Computed values

r²SCAN run on intermetallic Ca8Zn2Ga [C2/m, monoclinic] finished: free-carrier plasma frequency = 2.01 eV, Fermi velocity v_F (rms) = 2.95 ×10⁵ m/s, product of electrical resistivity ρ and carrier mean free path λ = 39.3 ×10⁻¹⁶ Ω m², lowest Drude plasma frequency = 1.81 eV, maximum plasma energy ħω_p = 2.20 eV, ρ × λ (best axis) = 33.1 ×10⁻¹⁶ Ω m²
OFR2 run on calcium manganese iron silicide (CaMnFeSi2) [I-4m2, tetragonal] finished: density of states within about 0.4 eV of the Fermi energy = 0.504 states/eV per atom, spin polarization around the Fermi energy = -21.31 %, max. atomic spin moment m_s = 2.354 μ_B
r²SCAN+rVV10 run on Ga3AsS3 [Cmc21, orthorhombic] finished: cell volume per atom = 22.2 Å^3/atom
r²SCAN+rVV10 run on K3Y2SbTe6 [C2/m] finished: average electron effective mass = 1.50 mₑ
LDA run on ScMo2B6 [P6/mmm] finished: density of states within about 0.4 eV of the Fermi energy = 0.412 states/eV per atom
r²SCAN+U run on copper molybdenum oxide (CuMoO4) [P-1, triclinic] finished: Bader partial charge averaged over Cu sites = 1.32 e, Bader partial charge averaged over Mo sites = 2.83 e, Bader partial charge averaged over O sites = -1.04 e
r²SCAN+U run on KVS2O8 [C2/m, monoclinic], temp. 300 K finished: median group speed of heat-conducting phonon modes = 2.5 km/s
HSE06 + SOC run on CaSr2BaSb2O [I4mm, tetragonal], free holes finished: peak thermoelectric power factor per relaxation time at 300 K = 5.3 ×10¹⁰ W/(m K² s), peak thermoelectric power factor per relaxation time at 600 K = 11 ×10¹⁰ W/(m K² s), peak thermoelectric power factor per relaxation time at 900 K = 17 ×10¹⁰ W/(m K² s)
r²SCAN+rVV10 with HSE06 band edges run on KF·2H2O [Pmc21, orthorhombic], hydrogen vacancy, 2b lattice site, (x, y, z) = (0.5, 0.27, 0.71), growth limit where this defect forms most easily finished: midgap formation energy = 1.87 eV
r²SCAN run on Mn2LaGeC [Cmcm, orthorhombic] finished: Ge 4s-band center vs. E_F (occupied states) = -8.96 eV, germanium 4p occupation number per atom = 3.3, Ge 4p-band center vs. E_F (occupied states) = -2.86 eV, carbon 2p occupation number per atom = 3.4, C 2p-band center vs. E_F (occupied states) = -2.38 eV
MACE-MPA-0 (machine-learned potential) run on Ag7Sn [Fm-3m] finished: lowest zone-center optical phonon frequency (negative if imaginary) = 59.99 cm^-1
r²SCAN + SOC run on Rb2Hg2PdBr8 [C2/m] (remark: The undoped crystal's own electrons and holes change the coefficient by 10 μV/K or more up to 10¹⁸ per cm³ at 900 K, and the second set's often at heavier doping and lower temperature too. Those values hang on the gap, and on giving electrons and holes the same relaxation time. r2SCAN usually makes a gap too narrow; The holes are so heavy that they may hop rather than move in bands, which the calculation assumes) finished: undoped electrical conductivity over relaxation time at 900 K = 0.00084 ×10¹⁸ per Ω m s